First-principles data

Compound, Symmetry, Functional, Remark, Result
Pr5Fe2B6, R-3m, r²SCAN, 4f moments left out, magnetic moment 0.00 μB per formula unit
Ta8Ni7B6, P-6, r²SCAN, the magnetic order is undecided, total spin moment 0.00 μB per formula unit
In2GeS5, Fddd, r2SCAN+rVV10, -, total magnetic moment 0.00 μB/formula unit
TiCoNiAl, F-43m, PBEsol+SOC, doubtful, net moment 0.73 μB/formula unit